[r2SCAN+rVV10] cubic Na₃In₅F₁₂ [Im3̄, no. 204]: total magnetic moment per formula unit = 0.00 μB
[r2SCAN+rVV10] hexagonal Sc₆OsTe₂ [P6̄2m, no. 189]: net moment = 0.00 μB/formula unit
[DFT-LDA] rhombohedral chromium tribromide [R3̄, no. 148]: magnetic moment = 3.0 μB/formula unit
[r2SCAN meta-GGA] hexagonal NpGa₂ [P6₃/mmc, no. 194]: magnetic moment per formula unit = 0.00 μB
[r2SCAN+rVV10] orthorhombic NaScSnO₄ [Pmc2₁, no. 26]: total spin moment = 0.00 μB per formula unit
[r2SCAN+rVV10] BiSbO3(SeO4) [R-3]: total spin moment per formula unit = 0.00 μB
[r2SCAN+U] NiPdO3 [P21/c]: total magnetic moment per formula unit = 0.00 μ_B
[r2SCAN meta-GGA] monoclinic CaLaNiFeO₆ [Pc, no. 7]: total spin moment per formula unit = 5.0 μB
[r2SCAN+rVV10] Ta13W6Pb [I4/mmm]: magnetic moment per formula unit = 0.00 μB
[r2SCAN+U] orthorhombic Ti₂Ge₂O₅ [Pmm2, no. 25]: total magnetic moment = 0.00 μB per formula unit
[r2SCAN+U+rVV10] K2CoI5 [I4mm]: total spin moment = 2.0 μB/formula unit
[r2SCAN meta-GGA] monoclinic Sr₃Sc₃Sb₄ [C2/m, no. 12] (remark: the magnetic order is undecided): total magnetic moment = 0.00 μB/formula unit
[r2SCAN meta-GGA] tetragonal CoNiBe₆ [P4/mmm, no. 123]: magnetic moment per formula unit = 0.00 μB
[DFT (PBEsol)] orthorhombic V₂NbMoO₈ [Cmmm, no. 65] (remark: another spin order may be lower): magnetic moment = 3.83 μB per formula unit
[r2SCAN meta-GGA] hexagonal Zr₂MoAl₃ [P6₃/mmc, no. 194]: total magnetic moment = 0.85 μB per formula unit
[PBEsol+SOC] Cs2LiCoF6 [P-3m1] (remark: other calculations of this phase find no net moment): magnetic moment = 3.99 μB per formula unit
[r2SCAN+rVV10] NaBC [P63/mmc]: total magnetic moment = 0.00 μB/formula unit
[HSE06+D3] orthorhombic Mg₄Te₃Se [Pmm2, no. 25]: magnetic moment = 0.00 μB per formula unit
[r2SCAN meta-GGA] tetragonal CsGa₄As₃Se₂ [P4̄m2, no. 115]: total magnetic moment = 0.00 μB/formula unit
[r2SCAN meta-GGA] orthorhombic Bi₂Ga₄O₉ [P2₁2₁2, no. 18]: magnetic moment = 0.00 μB per formula unit
[PBEsol+SOC] orthorhombic Pt₄NiGa [Cmmm, no. 65]: total magnetic moment per formula unit = 0.36 μB
[r2SCAN meta-GGA] cubic Ta₁₅C₁₆ [Im3̄m, no. 229]: total magnetic moment = 0.00 μB per formula unit
[r2SCAN meta-GGA] Zn4PdO5 [P42/mmc]: total magnetic moment = 0.00 μB per formula unit
[DFT (PBE)] BeP2O6 [I212121]: total spin moment = 0.00 μB per formula unit
[DFT (PBEsol)] Sr4Rh3C5 [C2/m]: magnetic moment per formula unit = 0.00 μB
[r2SCAN+rVV10] rhombohedral AgBeAsO₄ [R3̄m, no. 166]: net magnetic moment = 0.00 μB per formula unit
[r2SCAN+rVV10] Mo3I8 [P-3m1] (remark: the magnetic order is undecided): net magnetic moment = 0.00 μB per formula unit
[r2SCAN+SOC] tetragonal U₂Ni₂In [P4/mbm, no. 127] (remark: other calculations of this phase find no net moment): total spin moment = 3.61 μB/formula unit
[r2SCAN meta-GGA] triclinic CaAgW₂O₈ [P1̄, no. 2]: total magnetic moment = 0.00 μB/formula unit
[r2SCAN meta-GGA] monoclinic NaSm₂IrO₆ [P2₁/c, no. 14] (remark: 4f moments left out; the magnetic order is undecided): magnetic moment = 2.0 μB/formula unit
[r2SCAN+rVV10] monoclinic Se₆I₂ [C2, no. 5]: magnetic moment = 0.00 μB/formula unit
[r2SCAN meta-GGA] monoclinic Na₃CuMo₂O₈ [C2/m, no. 12]: magnetic moment = 0.00 μB per formula unit